With r2SCAN, we obtain for TiPd2Zn (#59) a unscreened plasma energy of free electrons of 3.70 eV, a least unscreened plasma energy over polarisations of 3.28 eV, a lowest plasmon of 11.88 eV, a plasmonic quality −ε1/ε2 at 633 nm of 0.00, a sunlight absorbed by an opaque piece of 43 % and a daylight through a 10 nm film of 23 %.

With HSE06, we obtain for the (100) surface of NiBi (Cmcm) (5.5 Å film) (remark: doubtful) a density of states within about 0.2 eV of the Fermi level of 0.303 states/eV per atom.

With r2SCAN + SOC, we obtain for YCo2Al (Pmma) a spin magnetisation of 0.56 T.

Calculations on Mg2PdCu3 (R-3m) with r2SCAN yield a density of 6.507 g/cm³, a mean distance to the nearest neighbour of 2.599 Å, a lattice constant a of 4.867 Å, a lattice constant c of 12.90 Å and a mean distance from the Pd site to its 6 nearest neighbours of 2.568 Å.